{"formula": "HfFeGa5", "sg": "P4/mmm", "xc": "r2SCAN + spin-orbit coupling", "orbital contribution to the Fe magnetic moment with spins oriented along the c axis [Bohr magnetons]": 0.057, "orbital moment of Fe for a-axis magnetisation [Bohr magnetons]": 0.075}